First-principles data

DFT (r2SCAN) run on RuSc₈Zn₂ (C2/m) finished: magnetisation = 0.058 T, spin polarisation at Fermi level = 26 %
DFT (r2SCAN) run on CrMnZn (Imm2) finished: magnetisation = 0.076 T, spin polarisation at Fermi level = -35 %
DFT (r2SCAN) run on Fe6CN2 (C2/m) finished: magnetisation = 0.68 T, spin polarisation at Fermi level = -7 %
r2SCAN+U run on K₂NiO₁₀P₂W (P4₁2₁2) finished: magnetisation = 0.10 T
r2SCAN+U run on ABW-type CoCsO₄P (P2₁/c) finished: magnetisation = 0.074 T
DFT (r2SCAN) run on BCaPdRh₂ (P4/mmm) finished: magnetisation = 0.082 T, spin polarisation at Fermi level = -51 %
DFT (r2SCAN) run on BaCa₂CoLa (P4/mmm) finished: magnetisation = 0.042 T, spin polarisation at Fermi level = -21 %
DFT (r2SCAN) run on Ir2VGa (I4/mmm) finished: magnetisation = 0.10 T, spin polarisation at Fermi level = 33 %
DFT (r2SCAN) run on Sr4Ag (I4/m) finished: magnetisation = 0.008 T
r2SCAN+U+rVV10 run on CuHO₅STl (P2₁/m) finished: magnetisation = 0.10 T
r2SCAN+rVV10 run on CeK₄Pu₃S₈ (R3̄m) finished: magnetisation = 0.43 T
DFT (r2SCAN) run on Ce₄Ge₆Mg₇ (C2/m) finished: magnetisation = 0.16 T
DFT (r2SCAN) run on Ag₃ScY₄ (Pmmm) finished: magnetisation = 0.023 T, spin polarisation at Fermi level = 19 %
r2SCAN+U run on Co3Mn3V2O16 (P1) finished: magnetisation = 0.49 T
r2SCAN+rVV10 run on In₂La₅Te₂ (Cmce) finished: magnetisation = 0.11 T, spin polarisation at Fermi level = 36 %
DFT (r2SCAN) run on Na3Y3PaS8 (R-3m) finished: magnetisation = 0.032 T
r2SCAN+U run on Br₆CeKRb₂ (P2₁/c) finished: magnetisation = 0.029 T
r2SCAN+U run on Ca₇Mn₅O₂₂SrTi₃ (P1) finished: magnetisation = 0.078 T
r2SCAN+U run on FeO₂₄P₆Ti₃ (R3) finished: magnetisation = 0.20 T
DFT (r2SCAN) run on CoRh₅Sc₆ (Cmmm) finished: magnetisation = 0.029 T, spin polarisation at Fermi level = 37 %
DFT (r2SCAN) run on AcRhPO (P4/nmm) finished: magnetisation = 0.065 T, spin polarisation at Fermi level = 21 %
r2SCAN+U run on Br₁₂Ce₂Tl₅ (C2/m) finished: magnetisation = 0.047 T
DFT (r2SCAN) run on F₁₂Na₆Rh (P1̄) finished: magnetisation = 0.13 T
r2SCAN+U run on Mg₃MnNi₃O₈ (R3̄m) finished: magnetisation = 0.24 T
r2SCAN+U run on Br₆GaNa₂Pu (R3) finished: magnetisation = 0.18 T
DFT (r2SCAN) run on Au₅Zr₃ (P4/mmm) finished: magnetisation = 0.026 T, spin polarisation at Fermi level = 4 %
r2SCAN+U run on MnO₂₄P₆Sb₃ (P1) finished: magnetisation = 0.11 T
DFT (r2SCAN) run on CdGd₄Pd (F4̄3m) finished: magnetisation = 0.008 T, spin polarisation at Fermi level = 3 %
r2SCAN+U run on Cl₆K₂NpTl (P2₁/c) finished: magnetisation = 0.14 T
DFT (r2SCAN) run on TiCo8 (I4/mmm) finished: magnetisation = 1.43 T, spin polarisation at Fermi level = -69 %
DFT (r2SCAN) run on antiperovskite AgMn₃N finished: magnetisation = 1.96 T, spin polarisation at Fermi level = -19 %
DFT (r2SCAN) run on Y2Ga (Pmmn) finished: magnetisation = 0.14 T, spin polarisation at Fermi level = 59 %